According to PBEsol, the (121) surface plane of MnMoN (manganese molybdenum nitride) [Pmn2$_{1}$] has a surface energy of 2.29 J/m². According to r²SCAN, the (013) surface of Nb13Pd3 [Amm2] has a surface energy of 2.32 J/m². According to r²SCAN, the (010) surface plane of CrZrTaC$_{3}$ (chromium zirconium tantalum carbide) [Imm2] (8.9 Å film) has a surface energy of 1.58 J/m². According to PET-OMat-S (machine-learned potential), the (100) surface plane of intermetallic RhCo [I4$_{1}$/amd] (7.2 Å film) has a surface energy of 2.36 J/m². According to r2SCAN+U, the (010) surface plane of beta′-MoO$_{3}$ has a surface energy of 0.30 J/m². According to r2SCAN+SOC, the (001) surface of Hf2ZrCN2 [Immm] (9.7 Å film) has a surface energy of 2.89 J/m². At the r2SCAN+rVV10 level, the (010) surface plane of HgCdTe$_{2}$ (mercury cadmium telluride) [Pbam] shows a surface energy of 0.32 J/m². According to r²SCAN, the (103) surface plane of intermetallic ZrTi$_{2}$Ga$_{4}$ [I4/mmm] has a surface energy of 1.74 J/m². According to r²SCAN, the (100) surface plane of MgSc$_{2}$S$_{4}$ (magnesium scandium sulfide) [Fd$\bar{3}$m] (remark: may be polar) has a surface energy of 0.89 J/m². At the r²SCAN level, the (100) surface plane of La$_{4}$As$_{2}$O$_{3}$S$_{6}$ [Iba2] (top layer AsS, then S, S and La) shows a surface energy of 0.59 J/m². At the LDA level, the (10$\bar{1}$0) surface plane of HfNb$_{2}$C$_{3}$ (hafnium niobium carbide) [P$\bar{3}$m1] (5.5 Å film) (remark: doubtful: it includes the strain energy of another functional's geometry) shows a surface energy of 4.15 J/m². At the r²SCAN level, the (10$\bar{1}$4) surface plane of BeSi$_{2}$S [R3m] shows a surface energy of 1.08 J/m².